Ga5Si13Te23Se59 glass (at.%); a learned potential; ρ 4.240 g/cc; number density 30.740 atoms/nm³; average coordination 2.405
K3SrF5 (Cmcm); DFT (r2SCAN); mass density 2.86 g/cc; energy relative to competing phases 73 meV atom⁻¹; cohesive energy Ec 4.26 eV/atom
tetragonal iridium (P42/mnm); DFT (r2SCAN); mass density 22.1 g/cc; vs measured: Ir (ccp, Fm-3m): density = 22.65 g/cm³ (293 K)
rhombohedral CdCa4Se5 (R3m); DFT (r2SCAN); mass density 3.27 g/cc; energy relative to competing phases 263 meV atom⁻¹; cohesive energy Ec 3.95 eV/atom